First-principles data

compound & symmetry & method & result \\
\hline
monoclinic CO3Rb2 & P21/c & r2SCAN shifted to the HSE06 gap & zero-frequency electronic refractive index 1.55; high-frequency dielectric constant 2.39; RI at 589 nm 1.56; optical anisotropy Δn in the long-wavelength limit 0.092; birefringence at 589 nm 0.097; V-number 66 \\
trigonal GdLi3P2 & P-3m1 & r2SCAN shifted to the HSE06 gap & zero-frequency electronic refractive index 3.17; high-frequency dielectric constant 10.1; RI at 589 nm 3.95; optical anisotropy Δn in the long-wavelength limit 0.018; birefringence at 589 nm 0.349; direct absorption edge (α = 1 μm⁻¹) 1.62 eV \\